Simulation summary

Mg4Ag (I4/m, tetragonal) by r²SCAN => electronic DOS at the Fermi energy 0.29 per eV per atom
Ba2CaPt2 (P4/mbm, tetragonal) by r²SCAN => electronic DOS at the Fermi energy 0.23 per eV per atom
SrCaB12 (P4/mmm) by r²SCAN => electronic DOS at the Fermi energy 0.012 per eV per atom
Sc5PS5 (C2/m, monoclinic) by r²SCAN => electronic DOS at the Fermi energy 0.30 per eV per atom
Mg2Ag5In5 (Pmmm, orthorhombic) by r²SCAN => electronic DOS at the Fermi energy 0.32 per eV per atom
EuCu5 (P6/mmm, hexagonal) by r²SCAN => electronic DOS at the Fermi energy 0.54 per eV per atom
Ta4AlC2S (P-6m2, hexagonal) by r²SCAN => electronic DOS at the Fermi energy 0.25 per eV per atom
Y2NiAuC (P4/mmm, tetragonal) by r²SCAN => electronic DOS at the Fermi energy 0.63 per eV per atom
NiCu5Zn6 (Cmmm, orthorhombic) by r²SCAN => electronic DOS at the Fermi energy 0.28 per eV per atom
MgPt9Sn2 (P4/mmm, tetragonal) by r²SCAN => electronic DOS at the Fermi energy 0.59 per eV per atom
Cs2Au2UTe4 (C2/m, monoclinic) by r²SCAN+rVV10 => electronic DOS at the Fermi energy 0.28 per eV per atom
ZrTaRu2 (P4/mmm) by r²SCAN => electronic DOS at the Fermi energy 0.75 per eV per atom
Ca2PtGe2 (P4/mbm) by r²SCAN => electronic DOS at the Fermi energy 0.23 per eV per atom
Ba2AgAu3Sn4 (P-4m2, tetragonal) by r²SCAN => electronic DOS at the Fermi energy 0.41 per eV per atom
Sr2Ru7B8 (P42/m) by r²SCAN => electronic DOS at the Fermi energy 0.28 per eV per atom
Co2NiRh (I4/mmm, tetragonal) by r²SCAN => electronic DOS at the Fermi energy 0.70 per eV per atom
FePdAu (Cmcm, orthorhombic) by r²SCAN => electronic DOS at the Fermi energy 0.69 per eV per atom
Y5Rh4Sn (P4/mmm, tetragonal) by r²SCAN => electronic DOS at the Fermi energy 0.37 per eV per atom
Pd2Pt6B (Fm-3m, cubic) by r²SCAN => electronic DOS at the Fermi energy 1.21 per eV per atom
Mg4PtAu (R-3m, rhombohedral) by r²SCAN => electronic DOS at the Fermi energy 0.33 per eV per atom
Co4GaAl3 (Pmmm, orthorhombic) by r²SCAN => electronic DOS at the Fermi energy 0.19 per eV per atom
Mn2Co2GaGe (Pmc21, orthorhombic) by r²SCAN => electronic DOS at the Fermi energy 0.46 per eV per atom
Cu13Ga2 (P-1, triclinic) by r²SCAN => electronic DOS at the Fermi energy 0.29 per eV per atom
manganese distannide (I4/mcm, tetragonal) by r²SCAN => electronic DOS at the Fermi energy 0.36 per eV per atom
CeMn2Al10 (Cmcm) by r²SCAN => electronic DOS at the Fermi energy 0.52 per eV per atom
Sc2TiSnC (P4/mmm, tetragonal) by r²SCAN => electronic DOS at the Fermi energy 0.50 per eV per atom
AlZr4Se8 (F-43m) by r²SCAN => electronic DOS at the Fermi energy 0.38 per eV per atom
Y2HfNi9 (R-3m) by r²SCAN => electronic DOS at the Fermi energy 0.85 per eV per atom
BaPt2Al3 (Cmcm, orthorhombic) by r²SCAN => electronic DOS at the Fermi energy 0.34 per eV per atom
Sc4Pt2In (P63/mmc) by r²SCAN => electronic DOS at the Fermi energy 0.66 per eV per atom
Nb5AlSn2 (I4/mcm, tetragonal) by r²SCAN => electronic DOS at the Fermi energy 0.57 per eV per atom
LiTi3S6 (P-3m1, trigonal) by r²SCAN+rVV10 => electronic DOS at the Fermi energy 0.36 per eV per atom